## Mn(BH4)2 in I4_1/acd
r2SCAN results
manganese 3d occupation number per atom: 5.3
occupied Mn 3d band centre relative to the VBM: -1.57 eV
boron 2p occupation number per atom: 2.8
occupied B 2p band centre relative to the VBM: -2.58 eV
hydrogen 1s occupation number per atom: 1.0
occupied H 1s band centre relative to the VBM: -3.82 eV

## Hf3Fe4Ge2Si2 in Immm
r2SCAN results
heat of formation: -0.52 eV/atom

## zinc-blende SiGe in F-43m, vacancy of Si next to interstitial F, an ordered alloy
HSE06 results
remark: v_Si–F_i(0) can rearrange into a lower defect; F_i(+1) can rearrange into a lower defect; F_i can rearrange into a lower defect
E_bind (> 0 is attractive) for Vac(Si)^{-1} + F(i)^{+1} -> (Vac(Si)–F(i))^{0}: 1.70 eV

## barium manganese zirconium oxide (Ba2MnZrO6) in Fm-3m, temperature: 600 K
r²SCAN+U results
50% thermal conductivity accumulation frequency: 69 cm-1
90% thermal conductivity accumulation frequency: 287 cm-1

## Pd-Be compound Pd2Be in I4/mmm
PBEsol results
ρ: 10.12 g/cm^3
E_hull (compound itself excluded from the hull): -13 meV per atom
density of states at the Fermi level: 0.34 per eV per atom

## scandium zinc carbide (Sc3ZnC) in P6_3/m
r2SCAN results
volume: 18.4 A^3/atom

## Cs2Sc7CCl18 in R-3
r²SCAN+rVV10 results
average Bader charge of Cs: 0.89 e
average Bader charge of Sc: 1.91 e
average Bader charge of C: -2.22 e
average Bader charge of Cl: -0.72 e

## WMo2Al8 in C2/m
r2SCAN results
stiffness coefficient c44: 135 GPa
stiffness coefficient c55: 122 GPa
stiffness coefficient c66: 139 GPa
stiffness coefficient c15: 7.7 GPa
stiffness coefficient c25: -18.4 GPa
stiffness coefficient c35: -9.9 GPa

## AgHgF4 in I4/mcm, at 300 K
r2SCAN results
intragrain lattice thermal conductivity along a for a grain size of 100 nm: 1.6 W/m·K
b-axis lattice thermal conductivity of a single 100 nm grain: 1.6 W/m·K
lattice thermal conductivity κL of an individual 100 nm crystallite along the c axis: 1.9 W/m·K

## MgSc3O in Pm-3m
PBEsol results
electronic DOS in a window of about ±0.2 eV centered on the Fermi energy: 0.554 states/eV per atom

## Ge2H6O2S in Cmcm, -0.75% uniaxial strain along [010]
GW (G0W0 from HSE06) results
calculated E_gap: 5.67 eV

## tetragonal SrHfO3 in I4/mcm, +4.5% biaxial strain in the (100) plane, other dimensions held
PBEsol results
min. optical phonon freq. at Γ (imag. as negative): -62.74 cm-1
mean clamped-ion dielectric constant: 4.492
zero-frequency electronic refractive index (directional average): 2.119

## GaPO4 in C2221
r2SCAN results
minimum P–O interatomic distance: 1.53 angstrom
minimum Ga–O interatomic distance: 1.82 angstrom

## CaAu2AgZn2 in P-3m1
PBEsol results
volume: 18.5 A^3/atom

## cubic GaSb(110) on top of tetragonal Ga2AsP(112) [zincblende (110)]
r²SCAN+rVV10 results
work of separation W_sep: 0.746 J/m^2
d_min (film–substrate): 2.41 angstrom
interfacial dipole shift: -0.272 eV

## ordered Hf0.5Zr0.5Ge2 in Amm2
r2SCAN results
stiffness coefficient c11: 240 GPa
stiffness coefficient c12: 83.8 GPa
stiffness coefficient c13: 71.2 GPa
stiffness coefficient c22: 213 GPa
stiffness coefficient c23: 71.6 GPa
stiffness coefficient c33: 176 GPa

## Cd-Al compound CdAl2 in Fm-3m
HSE12+SOC results
calculated E_gap: 0.00 eV

## iron cobalt platinum nitride (FeCo2PtN) in P4/mmm
r2SCAN results
d ln μ/d ln V of the magnetic moment μ: 0.32
bulk modulus B: 234 GPa

## calcium aluminum vanadium oxide (Ca2AlVO5) in Cm, temperature: 600 K
r²SCAN+U results
frequency at which the normalised accumulated lattice thermal conductivity for 100 nm crystallites reaches 50%: 111 cm-1
frequency at which the normalised accumulated lattice thermal conductivity for 100 nm crystallites reaches 90%: 518 cm-1

## magnesium tungsten nitride (Mg3WN4) in Pmn2_1, Vac(W)
r²SCAN with HSE06 band edges results
remark: further charges may be stable
ZPL (h⁺ capture at q = 0): 2.73 eV
Franck–Condon shift for hole capture at charge 0: 0.61 eV
mean phonon energy ħω for hole capture at q = 0: 60 meV
lower-bound Huang-Rhys factor for capture of a hole by the defect with charge 0: 10.2
ΔEb (classical, nonradiative hole capture, q = 0): 1.85 eV
PL band maximum ħω_max for radiative capture of a VBM hole in charge state 0: 2.12 eV

## Hg3NpSe2Cl6 in C2/m
r²SCAN+rVV10 results
calculated Eg (direct): 1.64 eV
calculated band gap with SOC: 1.53 eV

## Ag2AuBr6 in P21/c
r²SCAN+rVV10 results
Ag 4d projected DOS at the Fermi level (states/eV per Ag atom): 0.41
Au 5d projected DOS at the Fermi level (states/eV per Au atom): 0.042
Br 4p projected DOS at the Fermi level (states/eV per Br atom): 0.32

## Ba4Mg3Au in P4/mmm
r2SCAN results
minimum Ba–Au interatomic distance: 3.51 angstrom
minimum Ba–Mg interatomic distance: 3.74 angstrom

## Na4LaY3Te8 in R-3m
r²SCAN+rVV10 results
average atomic basin volume of sodium from Bader analysis: 10.2 Å³
average atomic basin volume of lanthanum from Bader analysis: 22.9 Å³
average atomic basin volume of yttrium from Bader analysis: 16.6 Å³
average atomic basin volume of tellurium from Bader analysis: 49.7 Å³